Simulation summary

AsCoV (P21/m) by DFT (r2SCAN) → unit-cell volume (18 atoms) 231.8 Å³
Al2P5Sc2Y (R3m) by MACE-MPA-0 (machine-learned potential) → cell volume V (hexagonal axes) 552.4 Å³, number of formula units Z 3
Ga12Lu4Pd (Im-3m) by DFT (r2SCAN) → unit cell volume 604.5 Å³, number of formula units Z 2, volume per atom 17.78 Å³
Mg2STe4Zn3 (R3m) by r2SCAN-L → volume of the conventional unit cell (hexagonal axes) 843.5 Å³, number of formula units Z 3
GaHfPdRu (I-4m2) by DFT (r2SCAN) → cell volume (Z = 2) 124.7 Å³, volume per atom 15.58 Å³
CoMn2Si3 (P3) by DFT (r2SCAN) → unit cell volume (Z = 4) 271.4 Å³, volume per atom 11.31 Å³
Ni4P3Ti2 (P21/m) by r2SCAN+rVV10 → cell volume V 214.2 Å³, number of formula units Z 2
Hf3N8Si3 (C2) by MACE-MPA-0 (machine-learned potential) → cell volume (Z = 2) 330.5 Å³
FeMnZr (P-3m1) by DFT (r2SCAN) → cell volume V 279.0 Å³, number of formula units Z 6
AlGa2V3Zn6 (C2/m) by DFT (PBEsol) → unit cell volume 324.2 Å³, number of atoms in the cell 24
Sn4GeSi7 (Cm) by DFT (PBEsol) → conventional cell volume (24 atoms) 591.4 Å³
Sc4As3S (Cmmm) by DFT-LDA → cell volume (Z = 2) 297.3 Å³